[DFT (r2SCAN)] rhombohedral Li₃Sc₃TiSe₈ (R3̄m): average QTAIM atomic volume of Li = 3.9 Å3, average QTAIM atomic volume of Sc = 10.6 Å3, average QTAIM atomic volume of Ti = 9.8 Å3, average QTAIM atomic volume of Se = 33.7 Å3
[DFT (r2SCAN)] tetragonal Mn₂ScS₄ (P4₁): hull distance = 36 meV per atom, cohesive energy = 4.59 eV atom⁻¹, density ρ = 3.35 g cm⁻³